Calculated properties

Calculations on Al3InSe10 (#1) with r2SCAN+D3(BJ) yield a unit cell volume of 362.9 Å³ and a number of atoms in the cell of 14.

With PET-OMat-S (machine-learned potential), we obtain for titanium(II) sulfide (TiS) (#129) (remark: doubtful: it relaxed to a cell whose proportions differ from the given one's by over 8%) a unit cell volume (Z = 2) of 64.08 Å³.

With GFN1-xTB (tight binding), we obtain for TaSi5Ge6 (#5) a unit cell volume of 551.8 Å³, a number of atoms in the cell of 24 and a volume per atom of 22.99 Å³.

Calculations on NaLuSe2 (#166) with DFT-PBEsol yield a unit cell volume (hexagonal axes) of 287.7 Å³, a number of atoms in the cell of 12 and a volume per atom of 23.98 Å³.

With DFT-PBEsol, we obtain for Pb7S2Se5 (#166) a unit cell volume (hexagonal axes) of 1183 Å³, a number of formula units Z of 3 and a volume per atom of 28.18 Å³.

Calculations on RuPtAgAl (F-43m) with PET-OMat-S (machine-learned potential) yield a unit cell volume (16 atoms) of 242.4 Å³.

With DFT (r2SCAN), we obtain for NaBaGaS3 (Pnma) a unit cell volume (Z = 8) of 1210 Å³ and a volume per atom of 25.21 Å³.

Calculations on TiSi3O8 (#143) with SevenNet-l3i5 (machine-learned potential) yield a unit cell volume of 216.3 Å³, a number of atoms in the cell of 12 and a volume per atom of 18.03 Å³.

Calculations on BeZnSe2 (#31) with PET-OMat-S (machine-learned potential) yield a unit cell volume (8 atoms) of 162.4 Å³.

With r2SCAN+rVV10, we obtain for Sc4Se5 (#87) a unit cell volume of 393.3 Å³ and a number of atoms in the cell of 18.

Calculations on CrMnB8 (C2/m) with DFT-PBEsol yield a unit cell volume of 144.7 Å³ and a number of formula units Z of 2.

Calculations on Pd4Cu3Ge (#139) with DFT (r2SCAN) yield a unit cell volume (Z = 2) of 216.4 Å³.

Calculations on ScGaO3 (R3c) with r2SCAN+rVV10 yield a unit cell volume (hexagonal axes) of 318.2 Å³ and a number of atoms in the cell of 30.

Calculations on dwornikite (NiSO4·H2O) with optB88-vdW yield a unit cell volume of 343.4 Å³ and a number of formula units Z of 4.

With r2SCAN+U, we obtain for InCrF6 (#148) a unit cell volume (hexagonal axes, Z = 3) of 313.7 Å³.

Calculations on CsFeF3 (#15) with r2SCAN+U yield a unit cell volume (Z = 12) of 980.4 Å³.

Calculations on Ca3STe2 (#139) with PET-MAD-S 1.6 (machine-learned potential) yield a unit cell volume (12 atoms) of 353.5 Å³.

Calculations on Zn2Sn2AsP3 (#5) with MACE-MPA-0+D3(BJ) (machine-learned potential) yield a unit cell volume of 371.1 Å³, a number of formula units Z of 2 and a volume per atom of 23.20 Å³.

Calculations on L10 AgAu (#123) with DFT (r2SCAN) yield a unit cell volume of 34.72 Å³ and a number of atoms in the cell of 2.

Calculations on Ba2OTe (P4/nmm) with HSEsol yield a unit cell volume (Z = 2) of 248.0 Å³ and a volume per atom of 31.00 Å³.

With DFT (r2SCAN), we obtain for NaLi5Sn2 (R-3m) a unit cell volume (hexagonal axes) of 458.4 Å³, a number of formula units Z of 3 and a volume per atom of 19.10 Å³.

Calculations on magnesium sulphide (MgS) (#129) with MACE-MPA-0+D3(BJ) (machine-learned potential) (remark: doubtful: it relaxed to a cell whose proportions differ from the given one's by over 8%) yield a unit cell volume (4 atoms) of 74.33 Å³.

With r2SCAN+D3(BJ), we obtain for COSe (#160) a unit cell volume (hexagonal axes) of 207.3 Å³, a number of atoms in the cell of 9 and a volume per atom of 23.04 Å³.

Calculations on Cd3HgSe4 (R3m) with DFT (LDA) yield a unit cell volume (hexagonal axes, 24 atoms) of 661.1 Å³.